Compound	Space group	Case	Functional	Remark	Result	expt.
V40BeC16	P1	NM calculation	r2SCAN	-	average volume per atom 10.6 Å^3/atom	-
NaTl3U2Te6	C2/m	-	r2SCAN+rVV10	-	total magnetic moment per atom 0.33 μB per atom	-
Ba3CaPa2O9	P-3m1	-	r2SCAN	-	electron mass m* in the basal (ab) plane 17 mₑ; electron effective mass m_e* along the c direction 8.3 mₑ	-
Lu2HfS5	C2/m	-	r2SCAN+D4	-	average volume per atom 24.0 Å^3/atom	-
ScTiCN (10-14) surface	R3m	-	r2SCAN	-	surface energy γ 1.45 J m-2	-
Sc4Co2PdZn	R-3m	-	r2SCAN	-	total magnetic moment per atom 0.00 μB per atom	-
Pd2Ni	I4/mmm	+2% uniaxial deformation along [001]	vdW-DF-C09	-	electronic density of states near the Fermi level (within about 0.2 eV) 1.585 states/eV per atom; mean carrier speed at the Fermi energy 2.720 10⁵ m/s; spin polarization ratio near the Fermi energy -72.41 %; maximum atom-resolved spin moment 0.863 Bohr magnetons	-
Zn5Ga3	Cmmm	-	r2SCAN	-	plasma energy ħω_p 11.27 eV; RMS Fermi velocity 16.3 ×10⁵ m/s; product of electrical resistivity ρ and carrier mean free path λ 6.48 ×10⁻¹⁶ Ω m²; minimum plasma frequency 10.88 eV; maximum plasma energy ħω_p 11.60 eV; ρλ product along the best axis 6.09 ×10⁻¹⁶ Ω m²	-
ZrPt3 contact to InGaAs2(001)	-	-	r2SCAN	-	specific interfacial energy 1.09 J m-2	-
Pd7Ga3 (510) surface	C2/m	outermost layer Pd, subsurface Pd and Pd3Ga3	r2SCAN	-	outward relaxation of surface Pd atoms relative to the slab center -0.17 angstrom	-
C9H11NO6S	P-1	-	r2SCAN+rVV10	-	slope of E_g versus pressure -3.3 meV/GPa; calculated derivative of the band gap with respect to ln V 0.05 eV; calculated logarithmic volume derivative of the minimum direct bandgap 0.22 eV; bulk modulus −V(∂P/∂V) 14.1 GPa	-
CsLiAmO3	Cmcm	-	r2SCAN	-	O 2p orbital occupancy per atom 4.9; DOS-weighted average of E − E_F over occupied O 2p states -3.32 eV	-
Ta2WRu	Fm-3m	-	r2SCAN	-	formation energy -0.32 eV per atom	-
Y6CN2	C2/m	-	r2SCAN+rVV10	the crystal is unstable	−ΔE for reaction with Mg(s) 0.43 eV per Mg atom	-
CuMnIn4Se8	R3m	-	r2SCAN+rVV10	-	modulus of rigidity 18.8 GPa; elastic modulus 51.6 GPa; transverse contraction ratio 0.37; ρ_calc 5.89 g/cc; bulk modulus −V(∂P/∂V) 66.0 GPa; A_U 2.9	-
C21H14F2OS	P21	-	r2SCAN+rVV10	-	average volume per atom 9.9 Å^3/atom	-
Cu2CdVS2Se2	Fmm2	same cell size and shape as Cu2CdSnS2Se2	r2SCAN	-	electronic density of states near the Fermi level (within about 0.2 eV) 0.413 states/eV per atom; spin polarization ratio near the Fermi energy 96.08 %; maximum atom-resolved spin moment 1.424 Bohr magnetons	-
BeIn2SnAs2P2	C2	-	WC	-	calculated energy band gap 0.50 eV	-
orthoferrite YbFeO3	Pnma	-	r2SCAN+U	-	distance to the convex hull 16 meV atom⁻¹; ρ_calc 8.33 g/cc; formation energy with SOC -2.657 eV per atom	density 8.35 g/cm³ (orthorhombic)
Co7Ag	P-6m2	+2.4% uniaxial deformation along [11-20], cell otherwise fixed	MACE-MPA-0 (machine-learned potential)	-	strain-induced change in total energy 5.462 meV atom⁻¹; applied uniaxial stress (σ > 0 for tension) 5.935 GPa	-
Ca2HfS4	Cmmm	calculated at 600 K	r2SCAN	-	κ_lat (a axis) 2.2 W/mK; lattice thermal conductivity along the b axis 2.0 W/mK; phonon thermal conductivity parallel to c 4.2 W/mK	-
Sc2TaCo	Imm2	-	PET-OMat-S (machine-learned potential)	-	average volume per atom 18.4 Å^3/atom	-
Co64B26Ta10 amorphous alloy	-	-	r2SCAN	a learned potential made the glass	density d 9.69 g/cc	-
LaRh3P	I4mm	-	r2SCAN	-	Bader volume averaged over La sites 19.3 Å³; Bader volume averaged over Rh sites 17.8 Å³; Bader volume averaged over P sites 13.7 Å³	-
Sr2Pd5Ag5	Pmmm	-	r2SCAN	-	Pd 4d orbital occupancy per atom 9.5; DOS-weighted average of E − E_F over occupied Pd 4d states -2.17 eV; Ag 4d orbital occupancy per atom 9.9; DOS-weighted average of E − E_F over occupied Ag 4d states -4.74 eV	-
OsRuRh8	P2/m	-3% equibiaxial strain in (100)	r2SCAN	-	average volume per atom 13.1 Å^3/atom	-
Mg3Au	P63cm	-	r2SCAN	-	Fermi-level DOS including spin-orbit effects 0.27 per eV per atom	-
SrNiAlGe2	I4mm	-	HSE06	-	formation energy -0.43 eV per atom	-
Pt2Te3S	C2/m	-	r2SCAN+rVV10	-	interband imaginary permittivity ε″ at 3 eV 12; interband imaginary permittivity ε″ at 5 eV 5.6	-
BiIn3Te6	R3m	-	r2SCAN+rVV10	-	total magnetic moment per atom 0.00 μB per atom	-
YThCo4B4	P4/mmm	-	r2SCAN+DMFT at 600 K with a fixed double counting	-	proportion of states on the magnetic ions at the poorer edge of the DMFT band gap, defined as 0 if the gap is absent or set by a broad band 0.00 %	-
CaCu2S2	P-3m1	hole carriers	r2SCAN+SOC	-	Seebeck coefficient at room temperature and a carrier concentration of 1e+18 cm⁻³ 550 μV K⁻¹; Seebeck coefficient at room temperature and a carrier concentration of 1e+19 cm⁻³ 355 μV K⁻¹; Seebeck coefficient at room temperature and a carrier concentration of 1e+20 cm⁻³ 182 μV K⁻¹; Seebeck coefficient at room temperature and a carrier concentration of 1e+21 cm⁻³ 80 μV K⁻¹	-